Calculated properties

crystal  space group  theory  result
MgCdTe2  P-3m1  MACE-MPA-0 (machine-learned potential)  conventional cell volume (12 atoms) 334.5 Å³
GaInAs2  R-3m  LDA  volume of the unit cell (hexagonal axes) 242.4 Å³; number of formula units Z 3; volume per atom 20.20 Å³
CsMgBiH6  P3m1  WC  conventional cell volume 163.0 Å³; number of atoms in the cell 9
Ti5Be2B8  Cmmm  r2SCAN  conventional cell volume 268.8 Å³; number of formula units Z 2
TiWGe  P-62m  r2SCAN  cell volume (9 atoms) 141.2 Å³
TaV3Co4Ge4  Pm  MACE-MPA-0 (machine-learned potential)  unit cell volume (Z = 1) 159.3 Å³
LiLa2CuO2S2  P-4m2  r2SCAN  cell volume V 136.9 Å³; number of atoms in the cell 8; volume per atom 17.11 Å³
Sc6VTe2  P-62m  r2SCAN  unit cell volume 206.3 Å³; number of atoms in the cell 9
TaMoNiBe3  R3m  r2SCAN  unit cell volume (hexagonal axes, Z = 3) 201.2 Å³
TiMo7  Im-3m  PBEsol  unit-cell volume 244.1 Å³; number of formula units Z 2
Sr2CrPbO6  Fm-3m  PBEsol  unit cell volume 516.3 Å³; number of formula units Z 4
Sn4S2TeSe  Pm  rVV10  unit cell volume 232.7 Å³; number of formula units Z 1